Calculated properties

## LaYMg6(01-18) [R-3m, rhombohedral]
RPBE results
DFT-RPBE adsorption energy E_ads of O: -2.33 eV